Computed values

Crystal, Symmetry, Theory, Remark, Result, expt.
BiSnCl5, P21/c, r²SCAN+rVV10, -, D_calc 4.57 g/cc; formation energy with respect to competing phases 11 meV atom⁻¹; cohesive energy per atom 3.01 eV atom⁻¹, -
ZnGa2GeAs4, #112, r²SCAN+rVV10, -, D_calc 5.35 g/cc; formation energy with respect to competing phases 11 meV atom⁻¹; cohesive energy per atom 3.32 eV atom⁻¹, -
glassy Ge28As21S51, -, a learned potential, -, mass density ρ_m 3.245 g/cc; number density of atoms 37.275 atoms/nm³; mean coordination number ⟨r⟩ 2.751, -
Zr6RhSn, #200, r²SCAN, -, D_calc 7.576 g/cc; mean nearest-neighbour distance 2.770 angstrom; lattice parameter along the a axis 5.524 angstrom; average distance from the Rh site to its 12 nearest neighbors 3.066 angstrom, -
Ta3W13, #221, r²SCAN, -, D_calc 18.79 g/cc; formation energy with respect to competing phases 6 meV atom⁻¹; cohesive energy per atom 8.04 eV atom⁻¹; electronic density of states at the Fermi level N(E_F) 0.33 per eV per atom, -
glassy (SnO2)0.61(ZnO)0.39, -, r²SCAN+rVV10, a learned potential made the glass, material density 6.37 g/cc, -
Sc3AlO6, #148, r²SCAN, -, D_calc 3.90 g/cc; formation energy with respect to competing phases -1 meV atom⁻¹; cohesive energy per atom 6.99 eV atom⁻¹, -
glassy Ge33Te67, -, a learned potential, -, mass density ρ_m 5.317 g/cc; number density of atoms 29.253 atoms/nm³; mean coordination number ⟨r⟩ 2.789, -
glassy Ge20As7Se73, -, a learned potential, -, mass density ρ_m 3.960 g/cc; number density of atoms 30.803 atoms/nm³; mean coordination number ⟨r⟩ 2.473, -
amorphous Ge16Si11P6Se67, -, r²SCAN+rVV10, a learned potential made the glass, material density 3.71 g/cc, -
CaTiH6, R-3m, HSE06, -, D_calc 1.978 g/cc; mean nearest-neighbour distance 1.876 angstrom; lattice parameter along the a axis 6.456 angstrom; c-axis length 6.558 angstrom; mean radius of the first coordination shell around the hydrogen site 1.798 angstrom, -
glassy Sb24Te26Se22S28, -, r²SCAN+rVV10, -, material density 4.828 g/cc; Young's modulus 19.335 GPa; mean nearest-neighbour bond distance 2.599 angstrom; formation energy E_f -0.062 eV atom⁻¹, -
FeHfZrS5, #11, r²SCAN+rVV10, -, D_calc 4.93 g/cc; formation energy with respect to competing phases 23 meV atom⁻¹; cohesive energy per atom 5.58 eV atom⁻¹, -
ordered Sn0.5Ge0.25Si0.25N, #82, r²SCAN, -, D_calc 5.917 g/cc; mean nearest-neighbour distance 1.970 angstrom; lattice parameter along the a axis 5.416 angstrom; c-axis length 7.543 angstrom; average distance from the Sn site to its 4 nearest neighbors 2.577 angstrom, -
SiTe2, #14, r²SCAN, -, D_calc 4.58 g/cc; formation energy with respect to competing phases 5 meV atom⁻¹; cohesive energy per atom 3.17 eV atom⁻¹, SiTe2 (phase not stated): density = 4.39 g/cm³
BaPr4Cu4, Immm, r²SCAN+rVV10, -, D_calc 6.44 g/cc; formation energy with respect to competing phases 62 meV atom⁻¹; electronic density of states at the Fermi level N(E_F) 0.89 per eV per atom, -